Simulation summary

crystal & space group & theory & E$_{exf}$ per unit area [meV Å⁻²] & exfoliation energy per atom [meV atom⁻¹] & N(E$_F$) of the monolayer [per eV per atom] & vacuum level shift ΔE$_{vac}$ across the layer [eV] & monolayer thickness between outermost atomic centers [Å] \\
\hline
As2 Cu1 Se1 & No. 156 & r2SCAN+rVV10 & 48.1 & 145 & 0.49 & 1.60 & 4.41 \\